First-principles data

crystal	space group	theory	effective mass of electrons along the crystallographic b axis [mₑ]	effective mass of electrons at an angle of 7° to [10−1] [mₑ]
KAgY2Br8	P2/m	r2SCAN+rVV10	0.56	17